crystal, symmetry, theory, electronic specific heat coefficient γ calculated with r2SCAN [mJ/(mol K²)]
ZnRh2Mo, P4/mmm, r2SCAN with the coupling to phonons, 8.11
TlPtK, Pnma, r2SCAN with the coupling to phonons, 2.60
Hf4AsSe3, P-6m2, r2SCAN with the coupling to phonons, 10.97
LiAlB4, P6/mmm, r2SCAN with the coupling to phonons, 4.67
Th4C3N, Pm-3m, r2SCAN with the coupling to phonons, 12.21
Pd3Hg, I4/mmm, r2SCAN with the coupling to phonons, 6.42
Rh3NaB2, P6/mmm, r2SCAN with the coupling to phonons, 4.87
AlNb12Ge2Sb, Fm-3, r2SCAN with the coupling to phonons, 140.99
Y3Sc6Tl2PbC3, P-3m1, r2SCAN with the coupling to phonons, 12.98
rock-salt lanthanum monoxide, Fm-3m, r2SCAN with the coupling to phonons, 5.20
AgCdAl8, P3m1, r2SCAN with the coupling to phonons, 10.93